Computed values

compound, symmetry, functional, width of hyperbolic range [eV], mean interband ε2 from 800 to 2500 nm
orthorhombic intermetallic Y5Ni2Au2, "Cmce, No. 64", r2SCAN, 0.00, 42
orthorhombic intermetallic Zr2PdZn3, "Fmmm, No. 69", r2SCAN, 0.00, 38
tetragonal intermetallic Ir2PdAl3, "P4/mmm, No. 123", r2SCAN, 0.00, 26
tetragonal intermetallic Sr2Pt4ZnGa3, "P-4m2, No. 115", r2SCAN, 0.00, 40
tetragonal intermetallic PtAgAu2, "P4/mmm, No. 123", r2SCAN, 0.00, 22
orthorhombic intermetallic Ca3RhCu, "Pmmn, No. 59", r2SCAN, 0.00, 26
orthorhombic intermetallic AgAl5, "Pmmm, No. 47", r2SCAN, 0.00, 61